First-principles data

Formula  Space group  Method  DOS at EF [per eV per atom]
FeMgSc₄  F4̄3m  r2SCAN meta-GGA  0.96
AlHf₂Mn  P4/mmm  r2SCAN meta-GGA  0.22
IrPtSi₂Y  P4/nmm  r2SCAN meta-GGA  0.28
Ga₉ScY₂  P4/mmm  r2SCAN meta-GGA  0.42
Ge₂Hf₂Zn  C2/m  r2SCAN meta-GGA  0.21
INiTh  C2/m  r²SCAN+rVV10  0.42
Al₂BaIr  Cmcm  r2SCAN meta-GGA  0.40
Al₂Pd₃Y₃  P6₃/mcm  r2SCAN meta-GGA  0.58